DFT results

Crystal & Symmetry & Method & Net moment per formula unit [μB] \\
\hline
Na3CeSc2S6 & C2/m & DFT-r2SCAN & 1.00 \\